{"formula": "CaZn13", "sg": "Fm-3c", "xc": "r2SCAN", "energy above the convex hull [meV per atom]": 4, "E_coh per atom [eV atom⁻¹]": 1.70, "density of states at the Fermi level [per eV per atom]": 0.15, "bare linear specific-heat coefficient γ_b [mJ/(mol K²)]": 4.9, "mass density [g/cm3]": 6.80}
{"formula": "Co5IrAl6", "sg": "Cmmm, orthorhombic", "xc": "r2SCAN", "energy above the convex hull [meV per atom]": 12, "E_coh per atom [eV atom⁻¹]": 4.98, "density of states at the Fermi level [per eV per atom]": 0.17, "bare linear specific-heat coefficient γ_b [mJ/(mol K²)]": 4.7, "mass density [g/cm3]": 7.60, "energy of formation including the spin-orbit interaction [eV atom⁻¹]": -0.615}
{"formula": "Mg3IrIn3", "sg": "P63/mmc", "xc": "r2SCAN", "energy above the convex hull [meV per atom]": 20, "E_coh per atom [eV atom⁻¹]": 3.02, "density of states at the Fermi level [per eV per atom]": 0.41, "bare linear specific-heat coefficient γ_b [mJ/(mol K²)]": 6.72, "mass density [g/cm3]": 6.99, "energy of formation including the spin-orbit interaction [eV atom⁻¹]": -0.241}
{"formula": "Ca4RhIn", "sg": "C2/c", "xc": "r2SCAN", "energy above the convex hull [meV per atom]": 0.0, "E_coh per atom [eV atom⁻¹]": 3.12, "density of states at the Fermi level [per eV per atom]": 0.41, "bare linear specific-heat coefficient γ_b [mJ/(mol K²)]": 5.76, "mass density [g/cm3]": 3.52}
{"formula": "La2Pt2Bi", "sg": "P4/mbm", "xc": "r2SCAN+rVV10", "energy above the convex hull [meV per atom]": 34, "E_coh per atom [eV atom⁻¹]": 5.83, "density of states at the Fermi level [per eV per atom]": 0.51, "bare linear specific-heat coefficient γ_b [mJ/(mol K²)]": 6.05, "mass density [g/cm3]": 11.6, "energy of formation including the spin-orbit interaction [eV atom⁻¹]": -1.131}
{"formula": "La6P3TeSe2", "sg": "C2/m, monoclinic", "xc": "r2SCAN+rVV10", "energy above the convex hull [meV per atom]": 11, "E_coh per atom [eV atom⁻¹]": 5.71, "density of states at the Fermi level [per eV per atom]": 0.40, "bare linear specific-heat coefficient γ_b [mJ/(mol K²)]": 11.4, "mass density [g/cm3]": 5.83, "energy of formation including the spin-orbit interaction [eV atom⁻¹]": -2.045}
{"formula": "K3YOs2O9", "sg": "P-3m1, trigonal", "xc": "r2SCAN", "energy above the convex hull [meV per atom]": 0.0, "E_coh per atom [eV atom⁻¹]": 5.15, "density of states at the Fermi level [per eV per atom]": 0.27, "bare linear specific-heat coefficient γ_b [mJ/(mol K²)]": 9.4, "mass density [g/cm3]": 6.20, "energy of formation including the spin-orbit interaction [eV atom⁻¹]": -1.922}
{"formula": "Hf2Ru5B4", "sg": "Pbam, orthorhombic", "xc": "r2SCAN", "energy above the convex hull [meV per atom]": 0.0, "E_coh per atom [eV atom⁻¹]": 6.89, "density of states at the Fermi level [per eV per atom]": 0.41, "bare linear specific-heat coefficient γ_b [mJ/(mol K²)]": 10.7, "mass density [g/cm3]": 11.6, "energy of formation including the spin-orbit interaction [eV atom⁻¹]": -0.625}
{"formula": "Ni2PtCu", "sg": "I4/mmm, tetragonal", "xc": "r2SCAN", "energy above the convex hull [meV per atom]": 44, "E_coh per atom [eV atom⁻¹]": 4.79, "density of states at the Fermi level [per eV per atom]": 0.79, "bare linear specific-heat coefficient γ_b [mJ/(mol K²)]": 7.44, "mass density [g/cm3]": 12.95, "energy of formation including the spin-orbit interaction [eV atom⁻¹]": -0.066}
{"formula": "ScTa5C6", "sg": "C2/m, monoclinic", "xc": "r2SCAN", "energy above the convex hull [meV per atom]": 0.0, "E_coh per atom [eV atom⁻¹]": 8.24, "density of states at the Fermi level [per eV per atom]": 0.26, "bare linear specific-heat coefficient γ_b [mJ/(mol K²)]": 7.2, "mass density [g/cm3]": 12.6, "energy of formation including the spin-orbit interaction [eV atom⁻¹]": -0.777}
{"formula": "Sn6As5", "sg": "C2/m, monoclinic", "xc": "r2SCAN+rVV10", "energy above the convex hull [meV per atom]": 93, "E_coh per atom [eV atom⁻¹]": 3.28, "density of states at the Fermi level [per eV per atom]": 0.37, "bare linear specific-heat coefficient γ_b [mJ/(mol K²)]": 9.6, "mass density [g/cm3]": 6.37, "energy of formation including the spin-orbit interaction [eV atom⁻¹]": 0.008}
{"formula": "Pt2PdGe", "sg": "Fmmm, orthorhombic", "xc": "r2SCAN", "energy above the convex hull [meV per atom]": 9, "E_coh per atom [eV atom⁻¹]": 5.20, "density of states at the Fermi level [per eV per atom]": 0.14, "bare linear specific-heat coefficient γ_b [mJ/(mol K²)]": 1.36, "mass density [g/cm3]": 15.65, "energy of formation including the spin-orbit interaction [eV atom⁻¹]": -0.339}